Formula & Symmetry & System & Theory & F–host binding energy for a single guest atom [eV] & ΔV on adding one F atom [Å^3] & Change in total magnetic moment of the cell on adding one F atom [μB] \\
\hline
MgGa2GeN4 & I-42m & interstitial F & r2SCAN & -0.40 & 10.8 & 1 \\